Simulation summary

When Cu3MgS8 [R-3] is calculated with r2SCAN, the least plasma energy over polarisations is 3.06 eV, the share of sunlight that a flat surface absorbs is 61 %, the plasmonic quality −ε1/ε2 at 633 nm is 0.00, the reflectance at 633 nm is 7 %, the transmittance of daylight through a film 10 nm thick is 84 % and the contrast of the reflectance between polarisations at 633 nm is 3 points.
We ran PBEsol on Mg2In [I4/mmm] (wavelength: 633, thickness: 10) and found that its least plasma energy over polarisations is 8.23 eV, its ratio of the second-greatest to the greatest of the three principal plasma energies is 1, its reflectance at 633 nm is 90 %, its plasmonic quality −ε1/ε2 at 633 nm is 2.80, its lightness L* is 96 and its redness a* is 0.00.
We ran PBEsol on LaAc2Bi3Te2 [I4/mmm] (wavelength: 633, thickness: 10) and found that its least plasma energy over polarisations is 1.41 eV, its reflectance at 633 nm is 37 %, its plasmonic quality −ε1/ε2 at 633 nm is 0.00, its lightness L* is 70, its redness a* is -5 and its yellowness b* is -1.
We ran r2SCAN on AgTa3S6 [P-62m] and found that its least plasma energy over polarisations is 1.22 eV, its share of sunlight that a flat surface absorbs is 71 %, its plasmonic quality −ε1/ε2 at 633 nm is 0.00, its reflectance at 633 nm is 24 % and its transmittance of daylight through a film 10 nm thick is 66 %.